When Co₄RhPd (space group F4̄3m) is calculated with r²SCAN, the nearest neighbours (Co–Co) is 2.34 Å, the nearest neighbours (Co–Pd) is 2.75 Å and the nearest neighbours (Co–Rh) is 2.75 Å.
We ran r²SCAN on Gd₂Co₃Ge₅ (space group C2/c) and found that its nearest neighbours (Co–Ge) is 2.32 Å and its nearest neighbours (Gd–Ge) is 2.89 Å.
We ran r²SCAN on Cu₆AuSi (space group Amm2) and found that its nearest neighbours (Cu–Si) is 2.45 Å, its nearest neighbours (Cu–Cu) is 2.51 Å and its nearest neighbours (Cu–Au) is 2.59 Å.
When Mg₃Ni₂Al (space group Fd3̄m) is calculated with r²SCAN, the nearest neighbours (Ni–Al) is 2.45 Å and the nearest neighbours (Mg–Ni) is 2.76 Å.
We ran r²SCAN on Zn₂TiO₄ (space group Imma) and found that its nearest neighbours (Ti–O) is 1.94 Å and its nearest neighbours (Zn–O) is 1.96 Å.
When Cu₃Zn₁₃ (space group Amm2) is calculated with r²SCAN, the nearest neighbours (Cu–Zn) is 2.57 Å and the nearest neighbours (Zn–Zn) is 2.58 Å.
When Hf2Ta3Si4 (space group P21/c) is calculated with r²SCAN, the nearest neighbours (Si–Si) is 2.41 Å, the nearest neighbours (Ta–Si) is 2.53 Å and the nearest neighbours (Hf–Si) is 2.72 Å.
When ZrCu₆In₆ (space group Immm) is calculated with r²SCAN, the nearest neighbours (Cu–Cu) is 2.64 Å, the nearest neighbours (Cu–In) is 2.68 Å and the nearest neighbours (Zr–In) is 3.02 Å.
When Sr3Ir7Ga2 (space group R-3m) is calculated with r²SCAN, the nearest neighbours (Ir–Ga) is 2.53 Å, the nearest neighbours (Ir–Ir) is 2.68 Å, the nearest neighbours (Sr–Ir) is 3.13 Å and the nearest neighbours (Sr–Ga) is 3.20 Å.
We ran r2SCAN+rVV10 on C₁₄H₂₆Cl₄Hg₂N₂O₄P₂S₂ (space group P1̄) and found that its nearest neighbours (N–H) is 1.02 Å, its nearest neighbours (H–C) is 1.08 Å, its nearest neighbours (C–C) is 1.39 Å, its nearest neighbours (C–O) is 1.47 Å, its nearest neighbours (P–O) is 1.57 Å and its nearest neighbours (P–S) is 1.99 Å.
We ran r2SCAN+rVV10 on K₃SrIn₃I₈ (space group R3̄m) and found that its nearest neighbours (Sr–I) is 3.29 Å, its nearest neighbours (In–I) is 3.47 Å and its nearest neighbours (K–I) is 3.48 Å.
When TiNi₁₂Ga₃ (space group P4/mmm) is calculated with r²SCAN, the nearest neighbours (Ni–Ga) is 2.49 Å, the nearest neighbours (Ni–Ni) is 2.50 Å and the nearest neighbours (Ti–Ni) is 2.51 Å.
When Ba₃Ga₃As₅ (space group R3̄c) is calculated with r2SCAN+rVV10, the nearest neighbours (Ga–As) is 2.41 Å and the nearest neighbours (Ba–As) is 3.20 Å.
We ran r²SCAN on SrMgCu2 (space group Pmmn) and found that its nearest neighbours (Mg–Cu) is 2.61 Å and its nearest neighbours (Sr–Cu) is 3.06 Å.
We ran r²SCAN on Mg₂GaAl (space group P2₁/m) and found that its nearest neighbours (Ga–Al) is 2.56 Å, its nearest neighbours (Mg–Ga) is 2.77 Å and its nearest neighbours (Mg–Al) is 2.80 Å.
We ran r²SCAN on RbSr₂F₆ (space group Fmmm) and found that its nearest neighbours (Sr–F) is 2.50 Å and its nearest neighbours (Rb–F) is 2.82 Å.